Calculations on Ni4Co3In3 (P2/m) with DFT-PBEsol yield a cell volume V of 144.9 Å³ and a number of atoms in the cell of 10.

Calculations on orthorhombic RbTiCl4 (No. 36) with r²SCAN+U+rVV10 yield a unit cell volume of 641.0 Å³ and a number of formula units Z of 4.

Calculations on monoclinic W3Cu (No. 10) with DFT-PBE yield a unit cell volume (Z = 2) of 122.5 Å³.

With HSE06+D3, we obtain for CaAl4O7 (C2/c) a cell volume (48 atoms) of 583.7 Å³.

With DFT-PBE, we obtain for NaLiI6O16 (P-4) a unit-cell volume of 394.7 Å³ and a number of formula units Z of 1.

Calculations on orthorhombic YGa (No. 63) with DFT-HSE06 yield a unit cell volume (Z = 4) of 192.8 Å³ and a volume per atom of 24.10 Å³.

With DFT-PBEsol, we obtain for tetragonal Co3FeAl4 (No. 123) a cell volume (8 atoms) of 90.41 Å³.

With r²SCAN+rVV10, we obtain for monoclinic PdSe2 (No. 15) a unit cell volume (12 atoms) of 245.2 Å³.

Calculations on monoclinic RuAsTe (No. 14) with DFT-r2SCAN yield a unit cell volume (12 atoms) of 239.2 Å³ and a volume per atom of 19.93 Å³.

Calculations on tetragonal ScAlAs2 (No. 123) with MACE-MPA-0 (machine-learned potential) yield a unit cell volume (Z = 1) of 79.48 Å³ and a volume per atom of 19.87 Å³.

With DFT-PBE, we obtain for orthorhombic InGa3Sb4 (No. 38) a unit cell volume of 503.4 Å³, a number of formula units Z of 2 and a volume per atom of 31.47 Å³.

Calculations on LaIr3Si2 (P6/mmm) with PET-MAD-S 1.6 (machine-learned potential) yield a cell volume V (6 atoms) of 101.1 Å³.

With DFT-PBEsol, we obtain for KVS2O8 (C2/m) a conventional cell volume (24 atoms) of 331.7 Å³.

Calculations on cubic Mn7Ru (No. 229) with rMS-RPBEl (remark: doubtful: the cell isn't fully relaxed) yield a unit cell volume of 184.7 Å³ and a number of atoms in the cell of 16.

With r²SCAN+rVV10, we obtain for hexagonal RbBeP (No. 194) a volume of the conventional unit cell of 132.9 Å³ and a number of formula units Z of 2.

With DFT-r2SCAN, we obtain for hexagonal LaAgSn (No. 186) a unit cell volume of 160.8 Å³ and a number of atoms in the cell of 6.

With r²SCAN+D3(BJ), we obtain for ZnIn2S4 (R3m) a volume of the unit cell (hexagonal axes) of 952.0 Å³, a number of atoms in the cell of 42 and a volume per atom of 22.67 Å³.

Calculations on rhombohedral Li2ZrTeO6 (No. 146) with DFT-r2SCAN yield a unit cell volume (hexagonal axes) of 320.4 Å³ and a number of formula units Z of 3.

Calculations on Ga4N3Sb (Pm) with DFT-PBEsol yield a volume of the unit cell of 126.2 Å³, a number of atoms in the cell of 8 and a volume per atom of 15.78 Å³.

Calculations on tetragonal Ag2InO4 (No. 88) with DFT-HSE06 yield a volume of the conventional unit cell of 336.4 Å³ and a number of formula units Z of 4.

Calculations on LaTaN2S (P4mm) with DFT-PBEsol yield a unit-cell volume (5 atoms) of 87.67 Å³ and a volume per atom of 17.53 Å³.

With MACE-MPA-0 (machine-learned potential), we obtain for orthorhombic LiNbSO (No. 25) a cell volume of 63.91 Å³ and a number of atoms in the cell of 4.

With DFT-PBEsol, we obtain for tetragonal FeRu3 (No. 139) (remark: not the ground state) a volume of the conventional unit cell (8 atoms) of 101.4 Å³ and a volume per atom of 12.67 Å³.

Calculations on trigonal AlTe (No. 164) with r²SCAN+rVV10 yield a unit cell volume (4 atoms) of 126.0 Å³.